TmPt2 (Fd-3m); revTPSS (remark: 4f moments left out); net moment: 0.00 μB/formula unit
hexagonal PdCo2RuGe2 (P-6m2, no. 187); LDA; net moment: 0.00 μB/formula unit
tetragonal TiGaSn (P4/nmm, no. 129); r2SCAN (remark: the magnetic order is undecided); net moment: 0.34 μB/formula unit
rhombohedral InGa3VSb5 (R3m, no. 160); HISS (remark: another spin order may be lower); net moment: 2.02 μB/formula unit
orthorhombic Li2Ca2SiTe (Pmc21, no. 26); r2SCAN; net moment: 0.00 μB/formula unit
triclinic PbNd3Sb4Se4S8 (P1, no. 1); r2SCAN+rVV10 (remark: 4f moments left out); net moment: 0.00 μB/formula unit
RhSe2O8 (C2/m); r2SCAN-L (remark: another spin order may be lower); net moment: 1.00 μB/formula unit
monoclinic SrZn2Sn2 (P21/m, no. 11); r2SCAN; net moment: 0.00 μB/formula unit
Y4P2Te (R-3m); r2SCAN+rVV10; net moment: 0.00 μB/formula unit
BaPd2Sn (Pmmn); r2SCAN; net moment: 0.00 μB/formula unit
OsRh2Pt (I4/mmm); r2SCAN; net moment: 0.00 μB/formula unit
Mn2SnS4 (Cmmm); PBE; net moment: 0.00 μB/formula unit
triclinic Sr8Ca7CrO16 (P-1, no. 2); r2SCAN (remark: the magnetic order is undecided); net moment: 4.00 μB/formula unit
trigonal RbMgCrCl6 (P312, no. 149); PBEsol; net moment: 3.00 μB/formula unit
cubic ScNbFe2 (Fm-3m, no. 225); r2SCAN; net moment: 0.00 μB/formula unit
orthorhombic Ba2PdO3 (Immm, no. 71); r2SCAN+rVV10; net moment: 0.00 μB/formula unit